Simulation summary

Within r2SCAN, hexagonal Ti-Ni-Al compound Ti2NiAl3 [P63/mmc] (remark: doubtful) is found to have a cell volume per atom of 14.8 A^3/atom.